NbO2 (Cm) / PBEsol+DMFT / electronic specific heat coefficient 6.603 mJ/(mol K²)
Sr2NiAuN (strontium nickel gold nitride) (No. 123) / PBEsol+DMFT / electronic specific heat coefficient 2.905 mJ/(mol K²)